[r²SCAN] monoclinic Al3Co2La3 (2 0 -1) surface (#12), outermost layer La, subsurface Al: work function Φ = 3.1 eV
[r²SCAN] Sr6In2N (Fm-3m), (110) surface, ending in 2 Sr over Sr2In2N: work function Φ = 2.9 eV
[r²SCAN] Hf4C2AsTe (P-6m2), (11-20) surface, 8.6 Å film: work function Φ = 4.0 eV
[r²SCAN] orthorhombic Ti2AlO5 (1 0 0) surface (#63), outermost layer Ti2AlO5, subsurface Ti2AlO5: work function Φ = 3.2 eV
[r²SCAN] hexagonal ZnSrSi (11-20) surface (#194), 6.4 Å slab: work function Φ = 3.6 eV
[r²SCAN] hexagonal SnPtSc (0001) surface (#190), outermost layer half a layer of Pt, subsurface 3 Sn: work function Φ = 4.6 eV
[r²SCAN] orthorhombic MoNb4Hf (1 0 0) surface (#51): work function Φ = 4.6 eV
[r²SCAN] Zr5Tl2C3 (R-3m), (01-12) surface: work function Φ = 3.6 eV
[r²SCAN] tetragonal Zr4YN4 (1 0 0) surface (#87): work function Φ = 2.7 eV
[r²SCAN] LaRhAs (I41md), (112) surface, ending in Rh over La: work function Φ = 3.4 eV
[r²SCAN] spinel cobalt(II,III) sulfide (3 1 1) surface, outermost layer S (out of 3 S), subsurface Co, 3 S and S: work function Φ = 5.8 eV
[optB88-vdW] Rh5V, thin film exposing the (010) face, around 11 angstroms thick, outermost rhodium swapped out for ruthenium: work function Φ = 5.0 eV